First-principles data

* Cu2O(SO4) (C2/m): r2SCAN0 magnetic moment per formula unit 2.0 μB
* lanthanum vanadite (LaVO3) (Imma, no. 74): r2SCAN+U magnetic moment per formula unit 0.00 μB
* FeMo5Co (Amm2, no. 38): PBEsol (remark: another spin order may be lower) magnetic moment per formula unit 4.00 μB
* Cr(NH3)4O(OH)·2H2O (Cm): r2SCAN+rVV10 magnetic moment per formula unit 0.00 μB
* FeCoPtNi (Pmmm, no. 47): LDA magnetic moment per formula unit 5.41 μB
* Cs3BO3 (P63/mmc): PBE magnetic moment per formula unit 0.00 μB
* SrMn4O5 (C2/c, no. 15): r2SCAN+U magnetic moment per formula unit 0.00 μB
* Pb2FeSe2Te (P3m1): PBEsol (remark: another spin order may be lower) magnetic moment per formula unit 3.79 μB
* Cs2PdAs2 (Cmcm, no. 63): r2SCAN+rVV10 magnetic moment per formula unit 0.00 μB
* NdAgCl4 (P4/nbm): r2SCAN+rVV10 (remark: 4f moments left out) magnetic moment per formula unit 0.00 μB
* NaCrCl3 (Cc, no. 9): PBE+U magnetic moment per formula unit 4.0 μB
* PSe2 (P-3m1, no. 164): optB86b-vdW magnetic moment per formula unit 0.00 μB
* MnPbO3 (R-3, no. 148): BLYP magnetic moment per formula unit 0.00 μB
* Fe2Co7Pt3 (Cm, no. 8): PBEsol (remark: another spin order may be lower) magnetic moment per formula unit 18.14 μB
* C5H9Br4FeN2 (P21, no. 4): r2SCAN+rVV10 magnetic moment per formula unit 0.00 μB
* NaSc4F12 (I4/mmm, no. 139): r²SCAN magnetic moment per formula unit 1.00 μB
* FeCo3 (I4/mmm): r2SCAN+rVV10 magnetic moment per formula unit 8.11 μB
* SrAlPO (P63mc, no. 186): r²SCAN magnetic moment per formula unit 0.00 μB
* CrPd2Cu6 (C2/m): r²SCAN (remark: another spin order may be lower) magnetic moment per formula unit 3.72 μB
* ZrGeAs (P4/nmm, no. 129): r²SCAN magnetic moment per formula unit 0.00 μB
* La2Ni2In (Cmmm, no. 65): PBE magnetic moment per formula unit 0.00 μB
* Ti(SeO3)2 (Pa-3, no. 205): r2SCAN+rVV10 magnetic moment per formula unit 0.00 μB
* silver chromium disulfide (AgCrS2) (R3m, no. 160): r²SCAN magnetic moment per formula unit 0.00 μB
* CaCu3Si3GeO12 (R-3): GAM (remark: another spin order may be lower) magnetic moment per formula unit 3.0 μB
* InGaV2O6 (P-1, no. 2): r2SCAN+U magnetic moment per formula unit 0.00 μB
* SrNb2V2O11 (Cm, no. 8): r²SCAN magnetic moment per formula unit 0.00 μB
* spinel MgTi2S4: r²SCAN (remark: the magnetic order is undecided) magnetic moment per formula unit 2.00 μB
* Ca4Mn3O10 (I4/mmm): PBE+U (remark: another spin order may be lower) magnetic moment per formula unit 2.99 μB
* PdCo2PtGe2 (Amm2, no. 38): vdW-DF2 magnetic moment per formula unit 0.00 μB
* SrFeGe (P4/nmm, no. 129): r²SCAN magnetic moment per formula unit 0.00 μB
* Ge2AsP (R3m, no. 160): HSE06 magnetic moment per formula unit 0.00 μB
* Co4GeSi (P4/mmm, no. 123): MS0 (remark: another spin order may be lower) magnetic moment per formula unit 2.89 μB